Calculated properties

We ran r2SCANh on ordered HgTe0.25S0.75 in Pmn21 and found that its net magnetic moment is 0.0 μB per atom. When Ca5Sb2 in C2/c is calculated with r2SCAN+rVV10, the net magnetic moment is 0.3 μB per atom. When NpIr5P2 in Immm is calculated with DFT (r2SCAN), the net magnetic moment is 0.0 μB per atom. We ran r2SCAN+U on Cu3Sr2O4I2 in I4/mmm and found that its net magnetic moment is 0.1 μB per atom.